Computed values

Cs3Sb (Pm-3m); r2SCAN meta-GGA; net moment: 0.0 μB per atom
PbBa2TeO6 (C2/m); HSE06 hybrid DFT; net moment: 0.0 μB per atom
Nb2KS4 (P-6m2); r2SCAN meta-GGA; net moment: 0.0 μB per atom
PtCu2Ni (F-43m); DFT-LDA; net moment: 0.0 μB per atom
CdHSI (Pmn21); rev-vdW-DF2; net moment: 0.0 μB per atom
Rh2KGe2 (I4/mmm); DFT (PBEsol); net moment: 0.0 μB per atom
Cs2FeO5As (C2221); r2SCAN+U; net moment: 0.0 μB per atom
WSb2O6 (P-1); r2SCANh; net moment: 0.0 μB per atom
PdGe2 (Pa-3); DFT (PBE); net moment: 0.0 μB per atom
OsWV2 (Fm-3m); r2SCAN meta-GGA; net moment: 0.0 μB per atom
PdRhO2 (R-3m); r2SCAN+rVV10; net moment: 0.0 μB per atom
OsIr2B2 (I4/mmm); DFT-LDA; net moment: 0.0 μB per atom